band alignment in G0W0 (on r2SCAN's bands) predicts that the (010) face of CdBe2Se3 in Fdd2, #43 has a surface G0W0 ionization potential of 6.97 eV and an E_vac − E_CBM (G0W0, most stable face) of 3.13 eV.